Computed values

Crystal	Space group	System	Functional	Remark	Result
Ru2NiGa2	I4mm	-	v2-sregTM	-	density of states within about 0.2 eV of the Fermi energy 1.212 states/eV per atom
Mo5W4(110) slab	No. 139	6.7 Å film	DFT (PBEsol)	-	density of states within about 0.2 eV of the Fermi energy 0.882 states/eV per atom
Au7Cr	No. 123	-	HLE17	-	density of states within about 0.2 eV of the Fermi energy 0.269 states/eV per atom; DOS spin polarization near EF 1.53 %; maximum local spin moment 4.240 μ_B
V4InAlC2	P-6m2	-	SCAN	-	density of states within about 0.2 eV of the Fermi energy 0.607 states/eV per atom
Ge3S2Se4	No. 156	-	rVV10	-	density of states within about 0.2 eV of the Fermi energy 0.286 states/eV per atom; VRH shear modulus G 16.71 GPa; VRH-averaged elastic modulus E 43.80 GPa; C11 104.6 GPa; C12 42.62 GPa; C13 20.15 GPa
Nb2WMo	Fm-3m	-	DFT (r2SCAN)	-	density of states within about 0.2 eV of the Fermi energy 0.584 states/eV per atom; mean carrier speed at the Fermi energy 8.079 10⁵ m/s; Drude plasma energy ħω_p averaged over directions 8.191 eV; ⟨ρλ⟩ (orientational average) 6.757 10⁻¹⁶ Ω m²
Ni3V(001) slab	No. 59	8.7 Å film	DFT (PBEsol)	-	density of states within about 0.2 eV of the Fermi energy 0.959 states/eV per atom
ZrTa	P4/nmm	-	rev-vdW-DF2	-	density of states within about 0.2 eV of the Fermi energy 1.340 states/eV per atom; mean carrier speed at the Fermi energy 3.982 10⁵ m/s
Pb2Pt2SSe3	No. 99	-	DFT (LDA)	-	density of states within about 0.2 eV of the Fermi energy 0.381 states/eV per atom
In2CO	R-3m	+1.6% biaxial strain in the (0001) plane	vdW-DF2	-	density of states within about 0.2 eV of the Fermi energy 0.145 states/eV per atom
In3Sn(111) slab	No. 221	10.8 Å film	HISS	doubtful	density of states within about 0.2 eV of the Fermi energy 0.440 states/eV per atom
S6Ta2V	No. 162	-	MS0	-	density of states within about 0.2 eV of the Fermi energy 0.327 states/eV per atom; DOS spin polarization near EF 8.06 %; maximum local spin moment 1.674 μ_B
AlRh2Sc	No. 225	-	mBEEF	-	density of states within about 0.2 eV of the Fermi energy 0.114 states/eV per atom
NbWSi2C4	P3m1	(11-20) surface, 4.7 Å film	hybrid DFT (HSE06)	-	density of states within about 0.2 eV of the Fermi energy 0.146 states/eV per atom
Hf2Nb2Zn(110) slab	No. 139	9.4 Å film	HSEsol	-	density of states within about 0.2 eV of the Fermi energy 0.634 states/eV per atom
SrZn3(11-20) slab	No. 166	6.5 Å film	DFT (PBEsol)	-	density of states within about 0.2 eV of the Fermi energy 0.642 states/eV per atom
Ge2OSc4(100) slab	No. 139	8.3 Å film	DFT (LDA)	-	density of states within about 0.2 eV of the Fermi energy 1.059 states/eV per atom
1T-SiTe2	P-3m1	-	DFT (LDA)	-	density of states within about 0.2 eV of the Fermi energy 0.493 states/eV per atom; mean carrier speed at the Fermi energy 5.205 10⁵ m/s
GeIn4SnTe8	No. 12	2D sheet, 1 layer	LDA (VWN)	-	density of states within about 0.2 eV of the Fermi energy 0.281 states/eV per atom
C3MoNbTa2	No. 160	-	SG4	-	density of states within about 0.2 eV of the Fermi energy 0.446 states/eV per atom
AgCdY2	No. 123	-	MS2	-	density of states within about 0.2 eV of the Fermi energy 0.834 states/eV per atom; mean carrier speed at the Fermi energy 3.366 10⁵ m/s
MgScGa2	P4/mmm	-	DFT (PBEsol)	-	density of states within about 0.2 eV of the Fermi energy 0.301 states/eV per atom; VRH shear modulus G 57.24 GPa; VRH-averaged elastic modulus E 136.5 GPa; C11 138.0 GPa; C12 24.31 GPa; C13 49.85 GPa
AuLuSi	No. 187	+2.25% uniaxial strain along [0001], other dimensions held	r²SCAN+D4	-	density of states within about 0.2 eV of the Fermi energy 0.293 states/eV per atom
HfPt2	No. 63	on the lattice of TaPt2	DFT (r2SCAN)	-	density of states within about 0.2 eV of the Fermi energy 0.557 states/eV per atom; Drude plasma energy ħω_p averaged over directions 4.540 eV; ⟨ρλ⟩ (orientational average) 12.09 10⁻¹⁶ Ω m²